Calculated properties

formula; symmetry; system; method; remark; surface electron affinity χ [eV]
InAlSe2(010); P-1, no. 2; 20.2 Å thick film; DFT-r2SCAN; -; 3.92
Y2S3(100); Pnma, no. 62; outermost layer S, subsurface Y and S, from the bulk band edges; DFT-HSE06; -; 4.62
olivine Tm2ZnS4(100); -; outermost layer Tm, subsurface 2 S, from the bulk band edges; DFT-r2SCAN; 4f levels left out; 4.05
pyrite-type OsS2; Pa-3; (100) surface, ending in S over Os, from the bulk band edges; DFT-r2SCAN; -; 5.04
perrierite-type Sr4Ti5Si4O22(20-1); C2/m, no. 12; outermost layer half a plane of O, subsurface Sr and O, from the bulk band edges; DFT-r2SCAN; -; 3.09
defect chalcopyrite ZnAl2Te4(110); -; outermost layer half a plane of AlTe2, subsurface Te, from the bulk band edges; r²SCAN+rVV10; -; 3.96
Mg3MnH7(10-10); P6_3/mmc, no. 194; outermost layer Mg2H3, subsurface 4 H, from the bulk band edges; DFT-r2SCAN; -; 1.48
GaAl3P2As2(11-20); P3m1, no. 156; 9.8 Å thick film; TASK; -; 3.37